Simulation summary

Task: estimate the r2SCAN result for Be₂K₂O₁₅Si₆ (space group Cmc2₁).
Answer: electron effective mass along a 0.54 m0, electron effective mass along b 0.55 m0 and electron effective mass along c 0.56 m0

Task: estimate the r2SCAN result for Ca₃(SO₄)₃·2H₂O (space group C2).
Answer: electron effective mass along c 0.55 m0, electron effective mass along b 0.58 m0 and electron effective mass along a 0.59 m0

Q: What does r2SCAN give for Li₂CaZrSe₄ (lithium calcium zirconium selenide) (space group P2/m)?
A: The electron effective mass along b is 0.26 m0, the conduction-band effective mass along the [101] axis is 0.73 m0 and the effective mass mn* for electrons 3° away from [101̄] is 4.6 m0.

Q: What does r2SCAN+U+rVV10 give for KIn₂TiBr₆ (potassium indium titanium bromide) (space group P1̄)?
A: The electron effective mass at 5° from the b axis is 2.0 m0, the me* (25° from [001]) is 4.8 m0 and the me* at 15° from the (100) plane normal is 8.5 m0.

Q: What does r2SCAN give for O₈S₂TlTm (space group C2/m)?
A: The electron effective mass along b is 0.59 m0, the effective mass mn* for electrons 15° away from [101] is 0.67 m0 and the effective mass mn* for electrons 11° away from [101̄] is 0.97 m0.

Q: What does r2SCAN+rVV10 give for Cs2Ag2PdBr6 (space group C2/m)?
A: The electron effective mass along b is 1.7 m0 and the me* at 18° from the ab-plane normal is 28 m0.

Q: What does r2SCAN give for TlMgF₅ (thallium magnesium fluoride) (space group C2/c)?
A: The me* (5° from [001]) is 0.59 m0, the me* at 5° from the (100) plane normal is 0.66 m0 and the electron effective mass along b is 0.69 m0.

Q: What does r2SCAN give for CsEr₂Cu₃Se₅ (cesium erbium copper selenide) (space group Cmcm)?
A: The electron effective mass along a is 0.24 m0, the electron effective mass along b is 1.5 m0 and the electron effective mass along c is 1.9 m0.

Task: estimate the r2SCAN+rVV10 result for PdSnTe3 (space group C2/m).
Answer: effective mass mn* for electrons 6° away from [101̄] 0.37 m0, electron effective mass along b 0.59 m0 and me* at 21° from the ab-plane normal 0.66 m0

Q: What does r2SCAN give for Sc2VO4(AsO4) (space group I-4m2)?
A: The conduction-band effective mass parallel to the ab plane is 1.8 m0 and the electron effective mass along c is 2.5 m0.

Task: estimate the r2SCAN+rVV10 result for Ag₂F₂O₅P₂ (space group C2/c).
Answer: me* (10° from [001]) 0.46 m0, me* at 10° from the (100) plane normal 0.50 m0 and electron effective mass along b 0.54 m0

Q: What does r2SCAN+rVV10 give for RbTeSe (space group C2)?
A: The electron effective mass along c is 0.26 m0, the conduction-band effective mass along the bc-plane normal is 0.71 m0 and the electron effective mass along b is 1.6 m0.